Simulation summary

crystal  symmetry  functional  result  expt.
SrPdNpSe3  P21/m  r2SCAN+rVV10  cohesive energy 4.84 eV/atom; total DOS at the Fermi energy 0.16 per eV per atom; γ_bare 2.22 mJ/(mol K²); ρ 7.16 g/cm3; ΔH_f (incl. SOC) -1.581 eV/atom  -
Ti5Mn7  P-3m1  r²SCAN  cohesive energy 3.93 eV/atom; total DOS at the Fermi energy 0.65 per eV per atom; γ_bare 18.5 mJ/(mol K²); ρ 6.02 g/cm3  -
BiSb  R-3m  r2SCAN+rVV10  cohesive energy 2.67 eV/atom; total DOS at the Fermi energy 0.07 per eV per atom; γ_bare 0.34 mJ/(mol K²); ρ 8.26 g/cm3; ΔH_f (incl. SOC) 0.020 eV/atom  density 8.392 g/cm³ (284.15 K, specific gravity of Bi-Sb alloy)
YbAmO4  R-3m  r²SCAN  cohesive energy 5.63 eV/atom; total DOS at the Fermi energy 0.28 per eV per atom; γ_bare 3.90 mJ/(mol K²); ρ 10.78 g/cm3; ΔH_f (incl. SOC) -3.124 eV/atom  -
YbCu  Pnma  r²SCAN  cohesive energy 3.19 eV/atom; total DOS at the Fermi energy 0.81 per eV per atom; γ_bare 3.80 mJ/(mol K²); ρ 9.13 g/cm3; ΔH_f (incl. SOC) -0.244 eV/atom  -
In3Al  P4/mmm  r²SCAN  cohesive energy 2.59 eV/atom; total DOS at the Fermi energy 0.42 per eV per atom; γ_bare 4.00 mJ/(mol K²); ρ 6.46 g/cm3  -
TiCo4Zn  F-43m  r²SCAN  cohesive energy 4.30 eV/atom; total DOS at the Fermi energy 1.07 per eV per atom; γ_bare 15.12 mJ/(mol K²); ρ 7.90 g/cm3  -
BaLa2Rh9  R-3m  r²SCAN  cohesive energy 5.30 eV/atom; total DOS at the Fermi energy 0.97 per eV per atom; γ_bare 27.5 mJ/(mol K²); ρ 10.1 g/cm3  -